crystal  space group  method  result
NiSi2  Fm-3m  GFN1-xTB (tight binding)  cell volume 179.7 Å³; number of atoms in the cell 12; volume per atom 14.97 Å³
CrO(PO4)  P4_2/mbc  r2SCAN+U  cell volume 689.9 Å³; number of atoms in the cell 56; volume per atom 12.32 Å³
HgZn3Se4  R3m  PBEsol  cell volume (hexagonal axes) 572.7 Å³; number of formula units Z 3
Ni10SnSb  C2/m  PBEsol  cell volume (24 atoms) 281.2 Å³
WMoGe2Si2  P4mm  r2SCAN  cell volume 85.32 Å³; number of atoms in the cell 6; volume per atom 14.22 Å³
Sr8As5Br  I-4  r2SCAN+rVV10  cell volume (Z = 2) 844.2 Å³; volume per atom 30.15 Å³
TiVSi4  Amm2  SevenNet-l3i5 (machine-learned potential)  cell volume (Z = 2) 165.9 Å³
HfAs  P4/nmm  HISS  cell volume (Z = 2) 77.88 Å³
In2Ga2AlSb5  F222  r2SCAN  cell volume 1257 Å³; number of formula units Z 4; volume per atom 31.42 Å³
In8P7As  R3m  PBEsol  cell volume (hexagonal axes) 1235 Å³; number of formula units Z 3
Ag2MgF8  P2_1/c  r2SCAN  cell volume (Z = 2) 292.4 Å³
CaMg3Ge8O20  Pm  r2SCAN  cell volume 329.6 Å³; number of atoms in the cell 32; volume per atom 10.30 Å³
LaNbS4  P2_1/c  r2SCAN+rVV10  cell volume 1080 Å³; number of atoms in the cell 48
ScCuBeP2  P3m1  r2SCAN  cell volume 74.60 Å³; number of formula units Z 1; volume per atom 14.92 Å³
CsVN2  Fd-3m  HSE06  cell volume (32 atoms) 566.1 Å³
ScGaAl2N4  Pm  PET-OMat-S (machine-learned potential)  cell volume 95.04 Å³; number of formula units Z 1; volume per atom 11.88 Å³
CsZr2AsTe2  P-3m1  r2SCAN  cell volume 175.7 Å³; number of atoms in the cell 6
ordered Ge0.375Si0.625  Cm  SevenNet-l3i5 (machine-learned potential)  cell volume 344.7 Å³; number of atoms in the cell 16
V2CAl  R-3m  LDA  cell volume (hexagonal axes, Z = 3) 139.3 Å³
Al2NbO5  P-1  r2SCAN  cell volume (32 atoms) 342.7 Å³; volume per atom 10.71 Å³
MoN  P-6m2  r2SCAN  cell volume (6 atoms) 59.88 Å³
CsGe2SiAsP2  C2/m  r2SCAN+rVV10  cell volume 725.8 Å³; number of atoms in the cell 28
0D Cs3Sb2I9  -  r2SCAN  cell volume (Z = 2) 1323 Å³
Y3HfPt4SnBi3  P-43m  r2SCAN  cell volume (12 atoms) 289.9 Å³